Computed values

1. lithiomarsturite (LiCa2Mn2Si5O15H): r2SCAN+U shifted to the HSE06 gap refractive index n (λ → ∞) 1.66, high-frequency relative permittivity 2.76, real part of the complex refractive index at 589 nm 1.68, birefringence Δn at long wavelengths 0.021, birefringence value (Δn) at λ = 589 nm 0.022, constringence 65 [observed: refractive index 1.66 (lithiomarsturite, at 589 nm, middle principal value)]
2. monoclinic TcK2Br2Cl4 (space group C2/m): r2SCAN+rVV10 shifted to the HSE06 gap refractive index n (λ → ∞) 1.95, high-frequency relative permittivity 3.79, real part of the complex refractive index at 589 nm 2.04, birefringence Δn at long wavelengths 0.098, birefringence value (Δn) at λ = 589 nm 0.133, constringence 12
3. orthorhombic ScTlSb2O8 (space group Cmmm): r2SCAN shifted to the HSE06 gap refractive index n (λ → ∞) 2.03, high-frequency relative permittivity 4.12, real part of the complex refractive index at 589 nm 2.09, birefringence Δn at long wavelengths 0.131, birefringence value (Δn) at λ = 589 nm 0.130, energy at which direct absorption first reaches 1 per micrometre 3.49 eV
4. monoclinic Mo2Fe2MgO8Cl2 (space group C2/m): r2SCAN+U shifted to the HSE06 gap refractive index n (λ → ∞) 1.95, high-frequency relative permittivity 3.80, real part of the complex refractive index at 589 nm 2.02, birefringence Δn at long wavelengths 0.074, birefringence value (Δn) at λ = 589 nm 0.098, constringence 15
5. triclinic C12H10Cl2N2Zn (space group P-1): r2SCAN+rVV10 shifted to the HSE06 gap refractive index n (λ → ∞) 1.91, high-frequency relative permittivity 3.63, real part of the complex refractive index at 589 nm 2.05, birefringence Δn at long wavelengths 0.592, birefringence value (Δn) at λ = 589 nm 0.840, energy at which direct absorption first reaches 1 per micrometre 2.96 eV
6. trigonal UPtBaO6 (space group P-31c): r2SCAN shifted to the HSE06 gap refractive index n (λ → ∞) 2.09, high-frequency relative permittivity 4.35, real part of the complex refractive index at 589 nm 2.16, birefringence Δn at long wavelengths 0.178, birefringence value (Δn) at λ = 589 nm 0.208, constringence 21
7. RbTlV2Cl8 (space group R-3): r2SCAN+U+rVV10 shifted to the HSE06 gap refractive index n (λ → ∞) 1.77, high-frequency relative permittivity 3.14, real part of the complex refractive index at 589 nm 1.82, birefringence Δn at long wavelengths 0.009, birefringence value (Δn) at λ = 589 nm 0.011, constringence 21
8. trigonal ThGaInBr6 (space group P-31c): r2SCAN+rVV10 shifted to the HSE06 gap refractive index n (λ → ∞) 2.00, high-frequency relative permittivity 4.02, real part of the complex refractive index at 589 nm 2.09, birefringence Δn at long wavelengths 0.063, birefringence value (Δn) at λ = 589 nm 0.072, constringence 16